First-principles data

TaW3 [P2/m] / r²SCAN (remark: without LO-TO splitting) / highest-frequency Γ mode without LO–TO splitting: 210 cm⁻¹